r2SCAN meta-GGA predicts that Zr2RhAu6 (C2/m) has a unit cell volume of 320.5 Å³ and a number of atoms in the cell of 18.

r2SCAN meta-GGA gives Au₂PdCa₈ (C2/m) a unit cell volume of 756.8 Å³ and a number of formula units Z of 2.

r2SCAN+rVV10 gives MoCrV₁₀ (C2/m) a unit cell volume (24 atoms) of 316.0 Å³ and a volume per atom of 13.17 Å³.

r2SCAN meta-GGA gives In₂Cs₃Sb₃ (Cmcm) a unit cell volume of 1311 Å³ and a number of formula units Z of 4.